First-principles data

When Ba2GeSe2TeS (No. 6) is calculated with r2SCAN meta-GGA, the unit cell volume is 457.6 Å³ and the number of formula units Z is 2.

We ran r2SCAN meta-GGA on Y2Cu3Ga2 (C2/m) and found that its unit cell volume (14 atoms) is 249.3 Å³.

When Mn2Cs3P2H (No. 139) is calculated with r2SCAN meta-GGA, the unit cell volume (Z = 2) is 470.9 Å³ and the volume per atom is 29.43 Å³.

When AlWO4 (No. 12) is calculated with MACE-MPA-0+D3(BJ) (machine-learned potential) (remark: doubtful), the unit cell volume is 251.1 Å³ and the number of atoms in the cell is 24.